Computed values

Q: What does rSCAN give for Y2O2Te [No. 139]?
A: The unit cell volume (Z = 2) is 190.5 Å³ and the volume per atom is 19.05 Å³.

Q: What does r2SCAN+U+rVV10 give for cobalt oxide (Co6O7) [No. 12]?
A: The unit cell volume is 266.0 Å³ and the number of atoms in the cell is 26.

Q: What does r2SCAN give for Ce2Tc2Ge2C [No. 12]?
A: The unit cell volume is 266.4 Å³ and the number of atoms in the cell is 14.

Q: What does PBEsol give for La2YAlO6 [P21]?
A: The unit cell volume is 293.0 Å³ and the number of formula units Z is 2.

Task: estimate the PBEsol result for yttrium lutetium tantalum oxide (Y3Lu3Ta2O14) [No. 5].
Answer: unit cell volume 567.3 Å³ and number of formula units Z 2

Task: estimate the r2SCAN result for Pt3Al [I4/mcm].
Answer: unit cell volume (16 atoms) 236.0 Å³

Q: What does r2SCAN+rVV10 give for hafnium zirconium nitride (Hf2ZrN4) [No. 62]?
A: The unit cell volume is 322.0 Å³, the number of formula units Z is 4 and the volume per atom is 11.50 Å³.

Task: estimate the MACE-MPA-0 (machine-learned potential) result for ScInSiGeO7 [No. 1].
Answer: unit cell volume 139.4 Å³ and number of formula units Z 1

Q: What does r2SCAN give for MgZnO2 [Cm]?
A: The unit cell volume is 283.7 Å³ and the number of atoms in the cell is 24.

Q: What does HSE03 give for the V-Ta compound VTa8 [No. 139]?
A: The unit cell volume (18 atoms) is 317.0 Å³ and the volume per atom is 17.61 Å³.

Q: What does SevenNet-l3i5 (machine-learned potential) give for the Co-Pt-Ag-Al compound CoPtAgAl [No. 99]?
A: The unit cell volume (4 atoms) is 56.96 Å³ and the volume per atom is 14.24 Å³.

Q: What does r2SCAN give for InGaAl2P2SbAs [No. 8]?
A: The unit cell volume is 388.9 Å³ and the number of formula units Z is 2.

Q: What does r2SCAN give for rubidium silver platinum sulfide (RbAgPtS3) [No. 11]?
A: The unit cell volume (Z = 2) is 281.0 Å³.

Q: What does PBEsol give for the Na-Pt-Pb compound Na2PtPb [No. 194]?
A: The unit cell volume (Z = 2) is 183.4 Å³ and the volume per atom is 22.93 Å³.

Task: estimate the PBE result for barium platinum antimonide (BaPtSb) [No. 187].
Answer: unit cell volume (Z = 1) 91.35 Å³

Task: estimate the r2SCAN result for the Sc-Ta-Al compound ScTa2Al4 [No. 139].
Answer: unit cell volume (14 atoms) 247.0 Å³

Task: estimate the LAK result for Sn2GeSi9 [No. 156].
Answer: unit cell volume 276.8 Å³ and number of atoms in the cell 12

Q: What does HSE06+D3 give for C10H6Cl2N2S2 [No. 2]?
A: The unit cell volume is 572.4 Å³, the number of formula units Z is 2 and the volume per atom is 13.01 Å³.

Task: estimate the PET-OMat-S (machine-learned potential) result for Si3CoPt4 [No. 12].
Answer: unit cell volume 230.3 Å³ and number of formula units Z 2

Q: What does r2SCAN give for the Pu-Co-Al compound PuCoAl [No. 189]?
A: The unit cell volume is 157.3 Å³ and the number of atoms in the cell is 9.

Task: estimate the r2SCAN result for lithium magnesium aluminum oxide (LiMg2AlO4) [No. 69].
Answer: unit cell volume (64 atoms) 552.3 Å³

Q: What does GFN1-xTB (tight binding) give for SnGe3 [I-42d]?
A: The unit cell volume is 309.4 Å³, the number of atoms in the cell is 16 and the volume per atom is 19.34 Å³.

Q: What does r2SCAN give for Ba2Pt2SnSbGe4 [No. 38]?
A: The unit cell volume (20 atoms) is 472.0 Å³.

Task: estimate the r2SCAN+rVV10 result for copper platinum oxide (CuPtO2) [No. 53].
Answer: unit cell volume (Z = 2) 93.20 Å³ and volume per atom 11.65 Å³